Simulation summary

Crystal; Space group; lab value; Theory; Strongest infrared line wavenumber [cm-1]; IR intensity of the most intense mode [km/mol]; Total infrared absorption intensity [km/mol]; Maximum polar-mode LO frequency ωLO [cm-1]
Lu2Si2O7; P21/c; -; r²SCAN; 912; 2130; 8905; 1177
HgRb2F4; I4/mmm; -; r²SCAN; 379; 404; 1225; 424
PdLi2O2; Immm; -; r²SCAN; 497; 1152; 2945; 675
rhombohedral ZnIn2S4; R3m; -; r2SCAN+rVV10 and r2SCAN; 234; 633; 2319; 384
K2NaFeO3; Cmme; -; r2SCAN+U and HSE06; 591; 665; 2971; 734
MoMgTeO6; P21212; -; r2SCAN+rVV10 and r2SCAN; 682; 1280; 8414; 986
arsenopyrite-type FeAsTe; -; -; r²SCAN; 283; 707; 2196; 353
Sr2LiSiO4F; P21/m; -; r²SCAN; 985; 794; 4620; 1054
PtTbSb; F-43m; -; r²SCAN; 123; 61.0; 107; 155
Mg3Se2S; Cc; -; r2SCAN+rVV10 and r2SCAN; 278; 300; 1908; 388
Cu2NiO3; Pmmn; -; r2SCAN+U and HSE06; 459; 1185; 2928; 623
SrNa2P4O12; P4/nbm; -; r²SCAN; 954; 4094; 11462; 1349
CdZnTeSe; R3m; -; r2SCAN+rVV10 and r2SCAN; 155; 385; 636; 212
Zr3Sr5F22; P21212; -; r²SCAN; 438; 1066; 9300; 558
Sr4SnS5; I4; -; r2SCAN+rVV10 and r2SCAN; 152; 1427; 4227; 290
Al2Si2O7; C2/c; -; r²SCAN; 840; 1003; 8678; 1182
AlSbO4; Cmmm; -; r²SCAN; 487; 1614; 4828; 842
Ag2HgSiTe2Se2; C2; -; r2SCAN+rVV10 and r2SCAN; 355; 386; 1490; 424
SnBaTe2; P21/c; -; r2SCAN+rVV10 and r2SCAN; 116; 93.7; 650; 158
CuC4ONH7Cl; C2/m; -; r2SCAN+rVV10 and r2SCAN; 2073; 1260; 2124; 3145
AgSrSF; P4/nmm; -; r²SCAN; 126; 424; 1158; 380
WHfMn2O8; Cmmm; -; r2SCAN+U and HSE06; 361; 4292; 15169; 796
TeO3; Pnma; -; r²SCAN; 753; 768; 3582; 889
TeF4; P212121; -; r2SCAN+rVV10 and r2SCAN; 167; 198; 1756; 680
cubic SrCl2; -; zone-centre LO phonon 243 cm⁻¹ (fluorite); r2SCAN+rVV10 and r2SCAN; 147; 452; 452; 233
CrScSr3O6; R-3c; -; r2SCAN+U and HSE06; 330; 3158; 7848; 640
BaK4Si3O9; Ama2; -; r²SCAN; 1019; 1268; 9702; 1082
VLiCs2S4; Fddd; -; r2SCAN+rVV10 and r2SCAN; 434; 921; 1729; 519
MgPt3S6O24; R3; -; r2SCAN and HSE06; 907; 6422; 29051; 1316
Cr2PdSrO8; P-3; -; r2SCAN and HSE06; 868; 6209; 8658; 1002
PdDy2BaO5; P4/mbm; -; r²SCAN; 605; 1397; 6862; 711
KGaP4O12; C2/m; -; r²SCAN; 966; 2401; 12380; 1333